Calculated properties

crystal	symmetry	theory	remark	result
Sr₂ZrTiO₆	P4/mmm	r²SCAN+rVV10	-	unit cell volume 130.5 Å³; number of formula units Z 1
Mn₂PdPt₂	I4mm	DFT (PBE)	-	unit cell volume 147.6 Å³; number of atoms in the cell 10
TiNbMo6	P4/mmm	PET-OMat-S (machine-learned potential)	-	unit cell volume (8 atoms) 128.2 Å³
Y₆Sb₅Te	C2/m	r²SCAN+rVV10	-	unit cell volume (24 atoms) 707.0 Å³
RuGe	Pnma	PET-OMAD-S (machine-learned potential)	-	unit cell volume 115.4 Å³; number of atoms in the cell 8
Sc₄Sb₃Te	Pm-3m	r²SCAN+rVV10	-	unit cell volume 200.6 Å³; number of atoms in the cell 8
BaLaBiI₈	C2	DFT (PBEsol)	-	unit cell volume 830.3 Å³; number of formula units Z 2
Ga₄GeBiAs₂	Pmm2	r2SCAN meta-GGA	-	unit cell volume 198.6 Å³; number of formula units Z 1
AlGeSbO₆	P312	r2SCAN meta-GGA	-	unit cell volume (Z = 1) 86.85 Å³
AgBaTeF	P4/nmm	r2SCAN meta-GGA	-	unit cell volume (8 atoms) 200.6 Å³
InAlPAs	P3m1	DFT (PBEsol)	-	unit cell volume 96.42 Å³; number of formula units Z 1
FeCo₃	Cmmm	MEAM (force field)	-	unit cell volume 90.34 Å³; number of atoms in the cell 8
C15 Be₂Cu	-	DFT-LDA	-	unit cell volume 201.9 Å³; number of atoms in the cell 24
Se₆S	C2	r2SCAN meta-GGA	-	unit cell volume (42 atoms) 1218 Å³; volume per atom 28.99 Å³
ZnCdTe₂	Pmc2₁	DFT-LDA	-	unit cell volume 242.5 Å³; number of atoms in the cell 8; volume per atom 30.31 Å³
TlS	Fm-3m	DFT (PBE)	-	unit cell volume (Z = 4) 200.7 Å³
RhLi₂Ga	P4/mmm	PET-MAD-S 1.6 (machine-learned potential)	-	unit cell volume (Z = 1) 53.71 Å³
Fe₂Ge₃	P-4c2	DFT-LDA	-	unit cell volume (Z = 4) 257.6 Å³
AgCuBr₆	P312	SevenNet-l3i5 (machine-learned potential)	doubtful: it relaxed to a cell whose proportions differ from the given one's by over 8%	unit cell volume 215.1 Å³; number of formula units Z 1; volume per atom 26.89 Å³
BiSbSTe₂	Cm	DFT (PBEsol)	-	unit cell volume (Z = 4) 593.3 Å³; volume per atom 29.66 Å³
LiVO3	Pnma	r2SCAN meta-GGA	-	unit cell volume (20 atoms) 234.6 Å³; volume per atom 11.73 Å³
LuInO3	P63cm	r2SCAN meta-GGA	-	unit cell volume (30 atoms) 405.9 Å³; volume per atom 13.53 Å³
CuS₂	Pa-3	SevenNet-l3i5 (machine-learned potential)	-	unit cell volume 195.6 Å³; number of formula units Z 4
Nb₃Ag₂	Fmmm	HSE06 hybrid DFT	-	unit cell volume 352.9 Å³; number of atoms in the cell 20; volume per atom 17.64 Å³
MgHgZn₂Se₄	I-42m	r²SCANh	-	unit cell volume 400.8 Å³; number of formula units Z 2
MgSnO₃	Cm	MACE-MPA-0 (machine-learned potential)	-	unit cell volume (Z = 4) 243.8 Å³; volume per atom 12.19 Å³
BeHgGeTe₄	I-4	r2SCAN meta-GGA	-	unit cell volume 428.8 Å³; number of formula units Z 2
BiZn8In7Al8O32	C2/m	r²SCANh	-	unit cell volume 1299 Å³; number of atoms in the cell 112
LaIrPdSn₂	P2₁/m	r2SCAN meta-GGA	-	unit cell volume 224.5 Å³; number of formula units Z 2; volume per atom 22.45 Å³
AgGa₂AsSe₂	I-4m2	r2SCAN meta-GGA	-	unit cell volume (12 atoms) 290.6 Å³
Mg₂VO₃	P-3m1	r2SCAN meta-GGA	-	unit cell volume 114.0 Å³; number of formula units Z 2
hexagonal close-packed Ti	-	PET-OMat-S (machine-learned potential)	-	unit cell volume (2 atoms) 34.65 Å³; volume per atom 17.33 Å³